DFT (r2SCAN) predicts that LiEu2Si3 [C2/m] has an E_form of -0.58 eV/atom.

DFT (r2SCAN) predicts that CdInGaSe2Te2 [No. 5] (uniaxially strained by +1.2% along [001]) has an energy difference ΔE with respect to the unstrained lattice of 0.405 meV atom⁻¹ and a tension-positive uniaxial stress of 0.347 GPa.